DFT results

Crystal & Space group & Functional & Remark & Energy of mixing ΔE_mix (reference states: SiS2 and SiTe2, both in space group Ibam) [meV atom⁻¹] \\
\hline
SSiTe & No. 46 & LDA (VWN) & doubtful: it includes the strain energy of another functional's geometry & 30.74 \\